Simulation summary

compound	space group	case	theory	remark	result
Pt3TaSe8	C2/m	-	r2SCAN+D3(BJ)	-	volume per atom 22 Å³/atom
Sc2Be4Zn3Mg3Na2Se14	Pm	-	HSEsol	-	magnetic moment 0.0 μ_B/atom
AsS2	C2	-	r2SCAN+rVV10 and r2SCAN	-	elastic constant C44 4.0 GPa; elastic constant C55 4.8 GPa; elastic constant C66 19.9 GPa; elastic constant C15 0.9 GPa; elastic constant C25 -0.3 GPa; elastic constant C35 -0.8 GPa
C6H16FeN2O6P2	P-1	-	r2SCAN+rVV10	-	calculated Eg (direct) 2.43 eV
Na (110)/TiN (110) interface	-	-	r2SCAN+rVV10	-	work of separation (WoS) 1.51 J m-2; work of adhesion (capped at twice the metal surface energy) 0.53 J m-2; Young's contact angle 0 deg; metal–substrate distance 1.90 Å
GaPO4·H2O	C2/c	-	DFT-HSE06	-	calculated band-gap energy 6.4 eV
Rh4Mo3	Cmcm	-	DFT-r2SCAN	-	shear modulus μ 139 GPa; E 360 GPa
amorphous GaSeS (atomic ratio Ga:Se:S = 8:62:30)	-	-	r2SCAN+rVV10	a learned potential made the glass; this method failed its lab check; its conductivities tend to be low	vibrational thermal conductivity at 100 K in the Allen–Feldman model 0.129 W/m·K; vibrational thermal conductivity at 150 K in the Allen–Feldman model 0.135 W/m·K; vibrational thermal conductivity at 200 K in the Allen–Feldman model 0.137 W/m·K; vibrational thermal conductivity at 250 K in the Allen–Feldman model 0.139 W/m·K; vibrational thermal conductivity at 400 K in the Allen–Feldman model 0.140 W/m·K; vibrational thermal conductivity at 500 K in the Allen–Feldman model 0.140 W/m·K
PdCuO2	I4122	temperature: 300	Boltzmann equation in r2SCAN+U	-	mean phonon Γ/ω at room temperature (r2SCAN+U BTE) 0.50 %; proportion of κ_lat due to intermode phonon tunnelling at room temperature (Boltzmann transport, r²SCAN+U) 0.00 %
InLa3Li3Si2	P-62m	-	DFT-r2SCAN	-	DOS at EF 0.28 per eV per atom
calcium zirconate	R3c	-	DFT-r2SCAN	-	absolute value of eQV_zz/h at the zirconium nucleus 13.0 MHz; max. NQR freq. (Zr) 3.91 MHz; Vzz at the O nucleus -0.77 ×10²¹ V/m²; η of the EFG at O 0.57; absolute value of eQV_zz/h at the oxygen nucleus 0.476 MHz; max. NQR freq. (O) 0.135 MHz
C7H12AgNO3S	C2	-	r2SCAN+rVV10	-	volume per atom 10 Å³/atom